DFT results

InGaAl₄P₂As₄ (space group Cm); GFN1-xTB (tight binding); cell volume (Z = 2): 536.8 Å³; volume per atom: 22.37 Å³
In2S (space group P63/mmc); r2SCAN; cell volume (6 atoms): 155.8 Å³
CaY₂Co₄Ga₂ (space group C2/m); r2SCAN; volume of the unit cell: 333.2 Å³; number of formula units Z: 2; volume per atom: 18.51 Å³
CaWO4 (space group I41/a); r²SCAN+D3; unit cell volume (24 atoms): 307.4 Å³; volume per atom: 12.81 Å³
SrCeS₃ (space group Pnma); r2SCAN; unit cell volume: 493.8 Å³; number of formula units Z: 4
In₂AlNAs₂ (space group P3m1); PET-MAD-S 1.6 (machine-learned potential); unit cell volume (Z = 1): 130.7 Å³
Be3Se2S (space group Cmc21); HSE06; volume of the unit cell: 386.4 Å³; number of atoms in the cell: 24
SrCaMo₂O₆ (space group P2₁/m); r²SCAN+U; volume of the unit cell (20 atoms): 249.2 Å³
Ge2MoO6 (space group C2/c); r²SCAN+U; unit cell volume: 475.9 Å³; number of atoms in the cell: 36
Ba₂Mg₄PbSn₃ (space group P4̄m2); r2SCAN; unit cell volume: 295.4 Å³; number of formula units Z: 1
SiC (space group R3̄m); MEAM (force field); unit-cell volume (hexagonal axes): 117.6 Å³; number of atoms in the cell: 12; volume per atom: 9.799 Å³
Zn₃SnO₅ (space group Pmn2₁); r²SCAN+rVV10; volume of the conventional unit cell: 847.4 Å³; number of formula units Z: 8